First-principles data

Formula; Symmetry; Theory; Remark; Result
Cu2LiPd2; R-3m, No. 166; DFT (r2SCAN); -; "density 8.99 g/cm³; energy above competing phases 18 meV/atom; cohesive energy 3.74 eV/atom; states at Fermi level 0.24 per eV per atom"
Ba2Au3GaGe4; P-4m2; DFT (r2SCAN); -; "unscreened plasma energy of free electrons 3.97 eV; least unscreened plasma energy over polarisations 2.31 eV; lowest plasmon 11.97 eV; plasmonic quality −ε1/ε2 at 633 nm 0.14; sunlight absorbed by an opaque piece 40 %; daylight through a 10 nm film 29 %"
Cu2LaSi; R-3m, No. 166; DFT (r2SCAN); -; "plasma frequency 4.90 eV; rms Fermi velocity 5.20 ×10⁵ m/s; resistivity times mean free path 11.8 ×10⁻¹⁶ Ω m²; lowest plasma frequency 3.45 eV; highest plasma frequency 5.48 eV; resistivity times mean free path along best axis 9.74 ×10⁻¹⁶ Ω m²"
Cl6CsHoMn; P312, No. 149; r²SCAN+U+rVV10; 4f levels left out; "energy above hull 41 meV/atom; density 3.15 g/cm³; net moment without 4f moments 5 μB per formula unit"
HfMoO6Ta; P-31c, No. 163; r²SCAN+U; -; energy of formation -3.02 eV/atom
F6MnSr; Fm-3m, No. 225; r²SCAN+U; -; "nearest neighbours (Mn–F) 1.81 Å; nearest neighbours (Sr–F) 2.40 Å"
Co2F6Hg2S; Fd-3m, No. 227; r²SCAN+U; -; sizes of spin moments (with spin-orbit coupling, Co) 2.66 μB
S6Sc2SrTi; C2/m, No. 12; r²SCAN+rVV10; -; net moment 0.00 μB/atom